Simulation summary

## CsMoP2Se7 [C2]
r2SCAN meta-GGA results
cell volume V (22 atoms): 684.2 Å³